Calculated properties

Formula; Symmetry; Case; Method; Third-order force as a percentage of the second-order force for classical thermal displacements; Four-phonon share of heat-carrying phonon scattering in per cent; Coherence contribution to lattice thermal conductivity in percent
Ba₅Sb₄; Cmce; T/K = 300; r2SCAN+rVV10; 22; 6; 15
AlHg₂CuSe₄; I4̄; T/K = 300; r2SCAN+rVV10; 24; 37; 13